With LDA, we obtain for C₂SiZr [Pmc2₁] (remark: doubtful: it includes the strain energy of another functional's geometry) a ΔHf of -0.11 eV atom⁻¹.
Calculations on Sb₂ScSr₂ [Ibam] with r2SCAN+rVV10 yield a distance between the nearest scandium and antimony atoms of 2.89 Å and a distance between the nearest strontium and antimony atoms of 3.32 Å.